DFT results

compound; symmetry; method; remark; net magnetic moment [μB per formula unit]
tetragonal Nb3FeRh2; P4/mmm, tetragonal; vdW-DF2; another spin order may be lower; 0.88
LaFe2Al9; I41/amd; r2SCAN; -; 0.00
ReIr; Pmma; r2SCAN; -; 0.00
cubic GaCr2Se4; Fd-3m, cubic; r2SCAN; -; 6.78
monoclinic CuMn2SnCl8; P2/m, monoclinic; r2SCAN+U; -; 9.0
In2SiTe; I-42d; r2SCAN; -; 0.00
Cs2NpI6; Fm-3m; HSE06; another spin order may be lower; 3.00
tetragonal MnTlAs; P4/nmm, tetragonal; r2SCAN; -; 0.00
LaAuCd2; Cmcm; r2SCAN; -; 0.00
Ho2NiSi3; P6/mmm; r2SCAN; 4f moments left out; 0.00
tetragonal RbK2Fe2F7; I4/mmm, tetragonal; r2SCAN; -; 0.00
monoclinic nickel cobalt sulfide; C2/m, monoclinic; r2SCAN; -; 0.00
Fr2PaBr6; Fm-3m; r2SCAN+rVV10; -; 1.00
monoclinic KHgAu5S4; P2/m, monoclinic; r2SCAN; -; 0.00
monoclinic CuCo2F9; C2, monoclinic; r2SCAN+U; -; 0.00
tetragonal Li2PtAl2; I4/mmm, tetragonal; r2SCAN; -; 0.00
trigonal Cr3GaCN; P-3m1, trigonal; r2SCAN; -; 0.00
quadruple perovskite SrCu3Ru4O12; -; LAK; -; 8.06
tetragonal CoPtCu; P4mm, tetragonal; PBEsol; another spin order may be lower; 1.85
monoclinic Co5InSe8; C2/m, monoclinic; r2SCAN; -; 0.00
tetragonal Cs2PtF4; P4/mmm, tetragonal; r2SCAN+rVV10; -; 0.00
Rb2Al2H3; C2/m; r2SCAN; -; 0.00
AgGa3SbAsS2; Pmc21; HSE06; -; 0.00
NaSrGeNbO6; R3; r2SCAN; -; 0.00
cubic Ra3BiI3; Pm-3m, cubic; r2SCAN+rVV10; -; 0.00
monoclinic NaScSnF6; C2/c, monoclinic; r2SCAN; -; 0.00
rhombohedral Li4PrZnSb3; R3m, rhombohedral; r2SCAN+rVV10; 4f moments left out; 0.00
orthorhombic Sc3OsC4; Immm, orthorhombic; r2SCAN; -; 0.00
tetragonal Fe2Co3Ni3; P4mm, tetragonal; r2SCAN; another spin order may be lower; 12.99
triclinic Y16PdGa15O48; P-1, triclinic; r2SCANh; the magnetic order is undecided; 1.00
Al2Si4O11; C2/m; PBE; -; 0.00
D019 Fe3Sn; P63/mmc; LDA; -; 6.06